Sn$_{3}$VSe$_{3}$Te$_{5}$ (P3m1) by HSE06 hybrid DFT (remark: another spin order may be lower) => total spin moment 1.93 μB per formula unit